compound & symmetry & theory & average nearest-neighbor distance around Pt (CN = 8) [angstrom] \\
\hline
La2AgPt5Al4 & Cmmm & r²SCAN & 2.698 \\